Computed values

AgPtF6 in P-1
functional: r2SCAN
vibrational entropy at 50 K: 30.4 J/(mol K)
vibrational entropy at 100 K: 76.0 J/(mol K)
vibrational entropy at 200 K: 156.8 J/(mol K)
vibrational entropy at 298 K: 218.4 J/(mol K)
vibrational entropy at 600 K: 344.0 J/(mol K)
vibrational entropy at 1000 K: 442.4 J/(mol K)

2H-SiC in P63mc
functional: r2SCAN
vibrational entropy at 50 K: 0.2 J/(mol K)
vibrational entropy at 100 K: 1.4 J/(mol K)
vibrational entropy at 200 K: 7.8 J/(mol K)
vibrational entropy at 298 K: 16.2 J/(mol K)
vibrational entropy at 600 K: 40.6 J/(mol K)
vibrational entropy at 1000 K: 63.2 J/(mol K)
experiment: SiC (α, P63mc): standard entropy = 16.6 J/(mol K) (298 K)

K3Gd(BH4)6 in P21/c
functional: r2SCAN
vibrational entropy at 50 K: 61 J/(mol K)
vibrational entropy at 100 K: 160 J/(mol K)
vibrational entropy at 200 K: 333 J/(mol K)
vibrational entropy at 298 K: 469 J/(mol K)
vibrational entropy at 600 K: 785 J/(mol K)
vibrational entropy at 1000 K: 1095 J/(mol K)

ordered Mg0.5Hg0.5Te in P3m1
functional: r²SCAN+rVV10
vibrational entropy at 50 K: 22.6 J/(mol K)
vibrational entropy at 100 K: 44.4 J/(mol K)
vibrational entropy at 200 K: 73.6 J/(mol K)
vibrational entropy at 298 K: 92.4 J/(mol K)
vibrational entropy at 600 K: 126.4 J/(mol K)
vibrational entropy at 1000 K: 151.8 J/(mol K)